Computed values

Calculations on TeF$_{4}$ (tellurium(IV) fluoride) (space group P2$_{1}$2$_{1}$2$_{1}$) with r2SCAN+rVV10 yield a stiffness coefficient c$_{11}$ of 30.0 GPa, a stiffness coefficient c$_{12}$ of 21.4 GPa, a stiffness coefficient c$_{13}$ of 3.8 GPa, a stiffness coefficient c$_{22}$ of 40.3 GPa, a stiffness coefficient c$_{23}$ of 14.5 GPa and a stiffness coefficient c$_{33}$ of 41.9 GPa.
With DFT (r2SCAN), we obtain for Co$_{5}$Ni (space group C2/m) a μ_Ni of 0.75 μB.
Calculations on TlNO$_{2}$ (thallous nitrite) (space group P3$_{1}$21) with r2SCAN shifted to the HSE06 gap yield a direct-transition absorption onset at α = 1 × 10⁴ cm⁻¹ of 3.06 eV, a calculated onset energy in excess of the band gap E$_{g}$ of 0.09 eV, a direct-transition absorption onset at α = 10 × 10⁴ cm⁻¹ of 3.74 eV, a coefficient of direct absorption for 589 nm light of 0.00 per μm and an ideal solar cell efficiency η (thickness L = 0.5 μm, direct absorption) of 3.7 %.
With HSE06+D3, we obtain for C5FeO5 (space group C2/c) (+2% biaxial strain in the (001) plane) a d$_{max}$ from Fe to its first coordination shell of 1.800 Å and an ε$_{⊥}$ (normal to the (001) plane) of -2.034 %.
With DFT (r2SCAN), we obtain for Zr$_{2}$Ta$_{2}$Rh (space group I4/mmm) a Re ε$_{r}$ at 633 nm wavelength of -3.9 and an imaginary relative permittivity (2nk) at 633 nm of 23.
With r2SCAN+U, we obtain for NiP$_{2}$O$_{6}$ (nickel(II) metaphosphate) (space group C2/c) (at 600 K) a phononic part of the thermal conductivity for heat flow along the crystallographic a axis of 1.4 W m-1 K-1, a lattice thermal conductivity κ$_{l}$ in the b direction of 1.7 W m-1 K-1 and a c-axis phonon thermal conductivity k$_{ph}$ of 1.5 W m-1 K-1.
With r2SCAN with HSE06 band edges, we obtain for the a-HfSiO$_{4}$/Ni$_{3}$Al interface (remark: a learned potential made the glass; doubtful) a p-type barrier height of 4.362 eV.
With DFT (r2SCAN), we obtain for Ti$_{3}$Zn$_{4}$Al$_{2}$ (space group C2/m) a B$_{0}$ of 119 GPa.
With hybrid DFT (HSE06), we obtain for a defect pair of nitrogen incorporated on the oxygen sublattice and zinc incorporated on the aluminum sublattice in alpha-aluminum(III) oxide (space group R-3c) (remark: shallow levels aren't counted) a lower limit of the stable charge-state range of -2 e.
Calculations on Ag$_{2}$CuSiTe$_{4}$ (space group I-42m) (+3% uniaxial strain along [001]) with r2SCAN+SOC yield a DOS near E$_{F}$ (about ±0.2 eV) of 0.425 states/eV per atom, a strain energy of 2.582 meV atom⁻¹ and a σ$_{uniaxial}$ (tensile > 0) of 1.022 GPa.
Calculations on CaYAgS3 (space group Cmcm) with DFT (r2SCAN) yield a ΔE$_{hull}$ of 87 meV atom⁻¹, a cohesive energy (E$_{coh}$) of 4.77 eV per atom and a mass density of 4.19 g/cm³.
Calculations on monoclinic Rb2Sm2US6 (space group C2/m) with r2SCAN+rVV10 yield a S 3p PDOS per atom integrated over occupied states of 4.7 and a mean energy of the filled sulfur 3p states measured from the valence band edge of -2.63 eV.